Computed values

1. Ca7Ge4Cl28 [P-1, No. 2]: G₀W₀@r2SCAN calculated minimum direct G0W0 band gap without excitonic effects 6.92 eV